Calculated properties

crystal & symmetry & functional & energy above hull [meV/atom] & cohesive energy [eV/atom] & density [g/cm³] \\
\hline
K3CeBr7 & Cm & r2SCAN+rVV10 & 58 & 3.45 & 3.48 \\